First-principles data

At the HSE06 level, ScGaTi2Ta2O12 (Cmm2) shows a theoretical minimum direct band gap of 3.93 eV.
According to r2SCAN, TiSi(001)/Si(111) contact with P dopant atoms on interfacial Si sites (1.95×10¹⁴ cm⁻²) (remark: the contact is strongly strained; an idealized interface; this method failed its lab check) has a ΔE vs. main interface site (Si site, 3rd atomic layer of TiSi) of 0.58 eV and an energy for Si-site substitution in the TiSi interior with respect to the main interfacial site of 0.61 eV.
According to SevenNet-0 (machine-learned potential), IrCs2F6 (No. 225) has a C11 of 10.38 GPa, a C12 of 15.01 GPa and a C44 of 5.83 GPa.
According to r2SCAN, ZrInLiSe3 (No. 63) has an energy above hull (E_hull) of 65 meV atom⁻¹, a cohesive energy of 4.09 eV/atom and a ρ of 5.05 g/cm3.
According to r2SCAN + spin-orbit coupling, Al8FeSc2 (No. 123) has a MAE per unit volume of -0.054 MJ/m³ and a magnetic anisotropy ΔE of -0.061 meV per magnetic atom.
At the r2SCAN+U shifted to the HSE06 gap level, Cr2CoCeO8 (No. 8) shows a theoretical E_onset − Eg of 0.09 eV, a direct absorption onset at α = 10 μm⁻¹ of 2.02 eV, a direct absorption coefficient at 589 nm of 36 per μm and a limiting efficiency of a 0.5-micrometre-thick solar cell based on the direct absorption spectrum of 17.7 %.
According to r2SCAN+U, MoCrO4F(101) surface (No. 129) (outermost layer a half layer of Cr2O4, subsurface Mo) has an E_surf of 0.8 J/m².
At the r2SCAN level, Pt2RhMg4 (No. 166) shows a mean Bader effective charge QB of Mg of 1.57 e, a mean Bader effective charge QB of Rh of -1.23 e and a mean Bader effective charge QB of Pt of -2.53 e.
According to r2SCAN, Nb2Ir2In (P4/mbm) has an average Bader volume of Nb of 13.2 Å3, an average Bader volume of Ir of 20.6 Å3 and an average Bader volume of In of 19.7 Å3.
At the TASK level, CaSr2NAs (No. 74) shows a harmonic average of the effective mass of holes over crystal directions of 0.427 mₑ.
According to r2SCAN, Sn4Pd6Ba (No. 187) has an ε″ (interband, 0.5 eV) of 83, an ε″ (interband, 0.75 eV) of 57, an ε″ (interband, 1 eV) of 43, an ε″ (interband, 1.25 eV) of 25, an ε″ (interband, 1.5 eV) of 14 and an ε″ (interband, 2 eV) of 12.
According to DD-r2SCANH, C10H10Br6IN2P (No. 12) (3 GPa) has a theoretical band gap of 2.2 eV.
According to r2SCAN, InCu5Sc6 (No. 65) has a plasma energy ħω_p of 3.88 eV, an rms Fermi velocity ⟨v_F²⟩^(1/2) of 4.10 ×10⁵ m/s, an electrical resistivity times electron MFP of 14.2 ×10⁻¹⁶ Ω m², a minimum plasma frequency of 3.61 eV, a maximum plasma frequency of 4.02 eV and a product of resistivity and electron mean free path along the most favourable axis of 13.2 ×10⁻¹⁶ Ω m².
According to HSE06, Mg2Zn3SSe4 (R3m) (+0.8% biaxial strain in the (10-10) plane) has a unit cell dimension c of 50.41 Å, a ρ of 4.112 g/cm3, a mean nearest-neighbour distance of 2.466 Å, a shortest Zn–neighbor distance in the first coordination shell of 2.358 Å, a maximum distance from Zn to its first-shell neighbors of 2.491 Å and an out-of-plane strain normal to (10-10) of -0.682 %.
At the HSE06 level, NiBa3O4 (No. 167) shows a theoretical minimum direct band gap of 3.62 eV and a theoretical band gap with SOC of 3.50 eV.
At the r2SCAN+rVV10 with HSE06 band edges level, a trigonal PtTe2(0001)/monoclinic GeS2(001) Schottky contact (remark: this method failed a lab check: a barrier's change between two metals on one substrate) shows a φBn of 0.826 eV and a φBp of 2.63 eV.
At the r2SCAN level, Ru2YGe2 (No. 139) shows an intraband plasma frequency Ωp of 4.3 eV, an RMS Fermi speed of 0.56 ×10⁶ m/s, a logarithmic moment ωln of the Eliashberg function of 16 meV, a ħω̄_2 of 19 meV, a product λ⟨ω²⟩ of electron-phonon coupling strength and mean-square phonon energy of 110 meV² and an energy below which phonons contribute 50% of the EPC constant λ of 14 meV.
According to PET-OMat-S (machine-learned potential), GeSi5 (No. 119) has a directionally averaged lattice thermal conductivity κL at 300 K of 59.95 W m-1 K-1, a κL (⊥ c, 300 K) of 67.38 W m-1 K-1, a lattice thermal conductivity in the c direction at 300 K of 45.08 W m-1 K-1 and an orientation-averaged phonon thermal conductivity at 300 K for isotopically pure material of 66.29 W m-1 K-1.
At the HSE06 level, Tutton salt Tl2Ni(SO4)2·6H2O shows an ion-clamped dielectric constant of 2.57, an index of refraction (n) of 1.60, a Δn of 0.019, an optical reflectivity at photon energies below Eg of 0.054 and an electronic polarisability of 27.4 Å³ per formula unit. When it is measured, the refractive index is 1.6024 (Tutton's salt, at 589 nm, least principal value) and the size of the birefringence is 0.02 (monoclinic Tutton's salt, single crystal, at 589 nm).
At the HISS+SOC level, C16H12N2O8PtS4 (No. 2) (6 GPa) shows a theoretical direct gap Eg,dir of 2.305 eV.
According to r2SCAN with HSE06 band edges, interstitial Se (Se_i) in Sc2Se2S (No. 12) (under the most favorable growth conditions for the defect) has a defect formation energy with EF halfway between the VBM and CBM of 1.64 eV.
According to r2SCAN, Pt8La3Sb (No. 160) has a per-atom electron population of the occupied La(5d) states of 2.1, an EF-referenced center of mass of the occupied La 5d partial DOS of -3.44 eV, a per-atom electron population of the occupied La(4f) states of 0.2, an EF-referenced center of mass of the occupied La 4f partial DOS of -2.51 eV, a per-atom electron population of the occupied Pt(5d) states of 8.9 and an EF-referenced center of mass of the occupied Pt 5d partial DOS of -3.45 eV.
At the r2SCAN level, Rh6Sr5O18 (No. 204) shows a largest local moment of 0.60 μ_B, a net magnetization of 0.00 T, a magnitude of the spin polarization at the Fermi level of 0.00 % and an energetic preference for ferromagnetism over the lowest-lying alternative ordering of -10 meV per magnetic atom.
According to r2SCAN, La2Pd5Al3 (Ibam) has a L* of 79, an a* value of 3, a b* of 4 and a chroma in the CIE L*a*b* colour space of 5.